Simulation summary

compound & symmetry & method & result & measured \\
\hline
O9 Te4 & R$\bar{3}$, rhombohedral & r²SCAN+rVV10 & mean phonon frequency (Te) 200 cm-1; mean phonon frequency (O) 431 cm-1 & - \\
P3 Sb1 Sn2 Zn2 & C2, monoclinic & r²SCAN+rVV10 & mean phonon frequency (Zn) 147 cm-1; mean phonon frequency (Sn) 135 cm-1; mean phonon frequency (Sb) 133 cm-1; mean phonon frequency (P) 287 cm-1 & - \\
cadmium oxide & P6$_3$/mmc, hexagonal & r2SCAN meta-GGA & mean phonon frequency 244 cm-1; Debye temperature of the mean phonon frequency 469 K; widest phonon gap 32 cm-1; zero point energy 45.4 meV/atom; isochoric specific heat at 298 K 0.337 J/(g K) & CdO (Fm-3m): Debye temperature 450 K \\
Hf(SO$_4$)$_2$·4H$_2$O & Fddd, orthorhombic & r²SCAN+rVV10 & mean phonon frequency (Hf) 151 cm-1; mean phonon frequency (H) 1658 cm-1; mean phonon frequency (S) 693 cm-1; mean phonon frequency (O) 501 cm-1 & - \\
Cr1 O8 Pt3 & P6$_3$mc, hexagonal & r2SCAN meta-GGA & mean phonon frequency 410 cm-1; Debye temperature of the mean phonon frequency 786 K; widest phonon gap 59 cm-1; zero point energy 76.2 meV/atom; isochoric specific heat at 298 K 0.278 J/(g K) & - \\
A-type Lu2O3 & P-3m1 & r2SCAN meta-GGA & mean phonon frequency (Lu) 136 cm-1; mean phonon frequency (O) 420 cm-1 & - \\
Ba2 Hf1 N4 Zr1 & P4mm, tetragonal & r2SCAN meta-GGA & mean phonon frequency (Ba) 91 cm-1; mean phonon frequency (Hf) 166 cm-1; mean phonon frequency (Zr) 237 cm-1; mean phonon frequency (N) 428 cm-1 & - \\
O12 Sb1 Sc6 & R$\bar{3}$, rhombohedral & r2SCAN meta-GGA & mean phonon frequency 352 cm-1; Debye temperature of the mean phonon frequency 676 K; widest phonon gap 34 cm-1; zero point energy 65.5 meV/atom; isochoric specific heat at 298 K 0.629 J/(g K) & - \\
Al2 O11 Se4 & Pc, monoclinic & r2SCAN meta-GGA & mean phonon frequency (Al) 403 cm-1; mean phonon frequency (Se) 260 cm-1; mean phonon frequency (O) 466 cm-1 & - \\
Bi1 Gd3 O7 & P$\bar{1}$, triclinic & r2SCAN meta-GGA & mean phonon frequency (Gd) 133 cm-1; mean phonon frequency (Bi) 162 cm-1; mean phonon frequency (O) 391 cm-1 & - \\
Ba1 Ir2 O6 & P$\bar{3}$1m, trigonal & r2SCAN meta-GGA & mean phonon frequency 345 cm-1; Debye temperature of the mean phonon frequency 662 K; widest phonon gap 59 cm-1; zero point energy 64.2 meV/atom; isochoric specific heat at 298 K 0.279 J/(g K) & - \\
gallium arsenide & - & r2SCAN meta-GGA & mean phonon frequency (Ga) 176 cm-1; mean phonon frequency (As) 187 cm-1 & - \\